Crystal & Symmetry & Theory & Unit-cell volume (hexagonal axes, Z = 3) [Å³] & Volume per atom [Å³] \\
\hline
NbTi$_{2}$C$_{2}$ & R$\bar{3}$m & r²SCAN & 186.6 & 12.44 \\